crystal & space group & functional & result \\
\hline
rhombohedral Bi & R-3m & DFT (PBE) & unit cell volume (hexagonal axes) 221.0 Å³; number of atoms in the cell 6 \\
Ba3Zr2TiO9 & P-3m1 & DFT (PBE) & volume of the conventional unit cell (Z = 1) 215.4 Å³ \\
YNi2P2 & #139 & DFT (r2SCAN) & unit cell volume (10 atoms) 139.2 Å³ \\
Y2Cr3Sn5 & Pmmn & DFT (r2SCAN) & unit cell volume (20 atoms) 447.6 Å³; volume per atom 22.38 Å³ \\